DFT results

Within PBEsol, orthorhombic Ti2TaAl3 [#65] is found to have a volume of the conventional unit cell of 191.3 Å³ and a number of formula units Z of 2.
Within MACE-MPA-0 (machine-learned potential), tetragonal CaPtSn [#129] is found to have a volume of the unit cell of 150.8 Å³ and a number of formula units Z of 2.
Within r2SCAN+rVV10, monoclinic LiAsTe2 [#9] is found to have a volume of the conventional unit cell (Z = 4) of 429.0 Å³.
Within r2SCAN+rVV10, rhombohedral Ba2Ni2Ir [#166] is found to have a conventional cell volume (hexagonal axes) of 432.8 Å³, a number of formula units Z of 3 and a volume per atom of 28.85 Å³.
Within PBEsol, cubic Pd3Ge [#221] is found to have a volume of the unit cell (4 atoms) of 57.88 Å³.
Within SevenNet-0 (machine-learned potential), monoclinic MgZnS2 [#8] is found to have a unit-cell volume of 346.5 Å³ and a number of atoms in the cell of 16.
Within r2SCAN+D3(BJ)+SOC, rhombohedral KPtF6 [#148] is found to have a unit-cell volume (hexagonal axes) of 338.4 Å³ and a number of atoms in the cell of 24.
Within HSEsol, rhombohedral Hf3ZrN3 [#160] is found to have a cell volume (hexagonal axes) of 275.1 Å³ and a number of formula units Z of 3.
Within r2SCAN+U+rVV10, Rb2NbVBr6 [P-3m1] is found to have a conventional cell volume of 299.3 Å³, a number of atoms in the cell of 10 and a volume per atom of 29.93 Å³.
Within r2SCAN+rVV10, trigonal Bi2Ge2Te5 [#156] is found to have a cell volume V (9 atoms) of 280.9 Å³.
Within r2SCAN, tetragonal La5Ru2Ge [#140] is found to have a cell volume V of 863.7 Å³ and a number of atoms in the cell of 32.
Within PBE+D4, tetragonal Zn2STe [#115] is found to have a unit cell volume of 95.33 Å³ and a number of atoms in the cell of 4.
orthorhombic Li3MgCd2Sb3 [#44] was studied in optB86b-vdW, where its volume of the unit cell equals 442.3 Å³, its number of formula units Z equals 2 and its volume per atom equals 24.57 Å³.
LaLuAl2O6 [Imm2] was studied in SevenNet-0+D3(BJ) (machine-learned potential), where its cell volume V (Z = 2) equals 208.7 Å³.
Within r2SCAN, K3NaW2O6 [P-3] is found to have a unit-cell volume of 244.4 Å³ and a number of formula units Z of 1.
LiCdPTe4 [I-4] was studied in PET-OMat-S (machine-learned potential), where its cell volume V equals 495.0 Å³ and its number of formula units Z equals 2.
Within r2SCAN, LiCu2Cd4Ga3S10 [C2] is found to have a unit cell volume of 857.6 Å³ and a number of formula units Z of 2.
Within rigid-ion Morse (force field), trigonal Zn4GeSiO8 [#156] is found to have a cell volume V of 150.0 Å³ and a number of atoms in the cell of 14.
Within SevenNet-l3i5 (machine-learned potential), tetragonal KScAg4O4 [#119] is found to have a unit cell volume of 326.6 Å³ and a number of atoms in the cell of 20.
Li2CoVO4 [Pc] was studied in r2SCAN+rVV10, where its cell volume V equals 171.5 Å³, its number of formula units Z equals 2 and its volume per atom equals 10.72 Å³.
tetragonal Ti2VB2 [#127] was studied in PBEsol, where its unit cell volume (Z = 2) equals 108.4 Å³.
rhombohedral Ga8P5N2Sb [#160] was studied in PW91, where its volume of the unit cell (hexagonal axes, Z = 3) equals 956.2 Å³.
cubic Fe5Co3 [#229] was studied in r2SCAN, where its cell volume equals 182.6 Å³, its number of atoms in the cell equals 16 and its volume per atom equals 11.41 Å³.
orthorhombic Ba3PSb [#59] was studied in r2SCAN, where its unit cell volume equals 402.2 Å³, its number of formula units Z equals 2 and its volume per atom equals 40.22 Å³.
trigonal PtNi2Cu [#156] was studied in PBEsol, where its unit cell volume equals 48.59 Å³ and its number of formula units Z equals 1.
Within r2SCAN+rVV10, orthorhombic ScSeBr [#59] is found to have a cell volume V of 160.1 Å³ and a number of atoms in the cell of 6.
Within PET-OMat-S (machine-learned potential), GaAlS3 [Cc] is found to have a cell volume V (Z = 4) of 455.0 Å³.
Ca2Ir4ZnPb3 [P-4m2] was studied in HSE06, where its cell volume equals 214.9 Å³, its number of formula units Z equals 1 and its volume per atom equals 21.49 Å³.
monoclinic PbAs [#12] was studied in rev-vdW-DF2, where its cell volume V equals 731.2 Å³, its number of atoms in the cell equals 24 and its volume per atom equals 30.47 Å³.
Within optB86b-vdW, NOF [P212121] is found to have a unit-cell volume of 174.0 Å³, a number of formula units Z of 4 and a volume per atom of 14.50 Å³.
SrRu2O6 [P63/mcm] was studied in PBEsol, where its unit cell volume (18 atoms) equals 243.7 Å³.
Li2BeBr4 [I-42m] was studied in r2SCAN+rVV10, where its unit-cell volume equals 359.7 Å³ and its number of formula units Z equals 2.